{"compound": "La4Au9Ga24", "space_group": "C2/m", "method": "DFT (PBEsol)", "unit cell volume (Z = 2) [Å³]": 1393}
{"compound": "ZnSnCTe", "space_group": "R3m", "method": "DFT (PBEsol)", "unit cell volume (hexagonal axes) [Å³]": 256.9, "number of formula units Z": 3}
{"compound": "ThSc", "space_group": "P4/mmm", "method": "r2SCAN+rVV10", "cell volume [Å³]": 56.54, "number of formula units Z": 1, "volume per atom [Å³]": 28.27}
{"compound": "Ti5Mg2", "space_group": "C2/m", "method": "DFT (r2SCAN)", "unit cell volume (14 atoms) [Å³]": 253.8, "volume per atom [Å³]": 18.13}
{"compound": "Li₉Bi₂Sb", "space_group": "Immm", "method": "DFT (PBEsol)", "conventional cell volume (Z = 2) [Å³]": 430.0, "volume per atom [Å³]": 17.92}
{"compound": "ZrV2Se4", "space_group": "C2/m", "method": "DFT (r2SCAN)", "unit-cell volume (Z = 2) [Å³]": 300.7}
{"compound": "Na5Ca2", "space_group": "I4/mmm", "method": "DFT (r2SCAN)", "volume of the conventional unit cell (Z = 2) [Å³]": 549.6}
{"compound": "Mo₂Rh₁₅Pd", "space_group": "P-6m2", "method": "DFT (r2SCAN)", "volume of the conventional unit cell (18 atoms) [Å³]": 250.9}
{"compound": "HfZrIr2Sb2", "space_group": "P-42m", "method": "HSE12s+SOC", "unit-cell volume [Å³]": 254.1, "number of formula units Z": 2}
{"compound": "cubic SrHfO₃", "space_group": "Pm-3m", "method": "DFT (PBE)", "volume of the conventional unit cell (Z = 1) [Å³]": 70.88}
{"compound": "MgSn₃As₂Br₂", "space_group": "R3m", "method": "r2SCAN+rVV10", "unit cell volume (hexagonal axes, 24 atoms) [Å³]": 641.0}
{"compound": "Sc₃PdN", "space_group": "I4/mcm", "method": "DFT (r2SCAN)", "volume of the unit cell (Z = 4) [Å³]": 332.1, "volume per atom [Å³]": 16.61}
{"compound": "La₃ScO", "space_group": "Pm-3m", "method": "WC", "volume of the unit cell (5 atoms) [Å³]": 127.8}
{"compound": "In₉S₁₀", "space_group": "P-3m1", "method": "DFT (r2SCAN)", "unit cell volume (Z = 1) [Å³]": 490.8}
{"compound": "TaCo2", "space_group": "C2/m", "method": "DFT (PBEsol)", "unit cell volume (12 atoms) [Å³]": 148.3}
{"compound": "MgAl₂HfO₆", "space_group": "Imm2", "method": "MACE-MPA-0 (machine-learned potential)", "volume of the unit cell [Å³]": 195.7, "number of atoms in the cell": 20}
{"compound": "CsKSn2Cl6", "space_group": "P4/mmm", "method": "SevenNet-l3i5 (machine-learned potential)", "unit cell volume [Å³]": 351.3, "number of formula units Z": 1}
{"compound": "La₂ZrScGe₂", "space_group": "Immm", "method": "r2SCAN+D3(BJ)-ATM", "cell volume V (12 atoms) [Å³]": 304.6}
{"compound": "Ni4RhPt", "space_group": "P4/mmm", "method": "DFT (r2SCAN)", "cell volume V [Å³]": 72.60, "number of formula units Z": 1}
{"compound": "Fe₃Ni₁₂Ru", "space_group": "P4/mmm", "method": "DFT (r2SCAN)", "unit cell volume [Å³]": 177.0, "number of formula units Z": 1, "volume per atom [Å³]": 11.06}
{"compound": "HgSnSTe", "space_group": "P4/mmm", "method": "DFT (PBEsol)", "unit cell volume [Å³]": 103.3, "number of atoms in the cell": 4}
{"compound": "SrSnZr₂O₆", "space_group": "R3", "method": "hybrid DFT (HSE06)", "volume of the conventional unit cell (hexagonal axes, 30 atoms) [Å³]": 480.1}
{"compound": "C₃₆H₃₀As₂N₂O₄Pd", "space_group": "P-1", "method": "r2SCAN+rVV10", "unit-cell volume [Å³]": 773.2, "number of formula units Z": 1}
{"compound": "BaHfSiO₅", "space_group": "C2/c", "method": "DFT (PBEsol)", "conventional cell volume (Z = 4) [Å³]": 451.0}